DFT results

With r2SCAN, we obtain for Pt₅TaTi₆ [P2/m] an average volume of titanium atoms by Bader partitioning of 9.8 Å³, an average volume of tantalum atoms by Bader partitioning of 18.9 Å³ and an average volume of platinum atoms by Bader partitioning of 22.4 Å³.

With r2SCAN+U, we obtain for UTlCl₄ [C2/c] a net spin moment of 0.50 Bohr magnetons per atom.

With r2SCAN+rVV10, we obtain for a P4̄m2 CdZnTe₂ (100) [zincblende (110)]/Pnma Bi₂S₃ (100) stack a work of separation of 0.24 J/m², a closest atomic contact across the interface of 2.68 Å and an interfacial dipole energy of 0.10 eV.

With r2SCAN+U, we obtain for Cs3Fe2F9 [P63/mmc] (remark: without LO-TO splitting) a highest phonon wavenumber at q = 0 (without LO–TO splitting) of 574 cm^-1.